Computed values

## Rb3(O2)2F (space group Immm)
HSE06 hybrid DFT results
calculated band gap: 2.07 eV

## C5N4 (space group R3c)
DD-RSH-CAM results
calculated band gap: 10.30 eV

## ScHf5C6(010) surface (space group C2/m), thickness t = 4.9 Å
HSE06 hybrid DFT results
calculated band gap: 0.00 eV

## Ca2(SO4)2·H2O (space group P31)
r2SCAN meta-GGA results
calculated band gap: 6.45 eV

## ZrS2 (space group R-3m), under biaxial strain of -1% in the (0001) plane
r2SCAN+D3(BJ) results
calculated band gap: 1.20 eV
experimental value: unstrained ZrS2 (1T, P-3m1): band gap 1.68 eV

## Sr2Ir3O9 (space group I23)
HSE06 hybrid DFT results
calculated band gap: 0.00 eV

## AlBAsSb (space group R3m), at 2 GPa
HSEsol results
calculated band gap: 0.00 eV

## LiPbCl3 (space group Cmcm)
HSE06 hybrid DFT results
calculated band gap: 4.73 eV

## FrLiMgTe2(100) surface (space group I-4m2), thickness t = 6.9 Å
r2SCAN+D3(BJ)-ATM results
remark: doubtful: the cells may differ in a second way, such as a distortion that only some of them made, so their differences needn't come from the stated change
calculated band gap: 1.63 eV

## Cs5AuCl4 (space group C2/m)
HSE03 results
calculated band gap: 3.85 eV

## monoclinic Ag3VO4
DD-r2SCANH with spin-orbit coupling results
calculated band gap: 2.41 eV

## Sc2TeSeH2 (space group P-6m2)
TASK results
calculated band gap: 1.33 eV